Simulation summary

DyPtGe in Pnma, orthorhombic
functional: PBEsol, harmonic, at constant volume
constant-volume heat capacity at 298 K (PBEsol, harmonic approximation): 72.3 J/(mol K)

TiTe in P-6m2, hexagonal, element: Te
functional: PBEsol, harmonic, at constant volume
constant-volume heat capacity at 298 K (PBEsol, harmonic approximation): 46.4 J/(mol K)